Simulation summary

compound	space group	case	method	Δμ_tot of the cell upon incorporation of a single N atom [Bohr magnetons]
Mg2As2O7·2H2O	#14	interstitial N (N_{i})	DFT-r2SCAN	1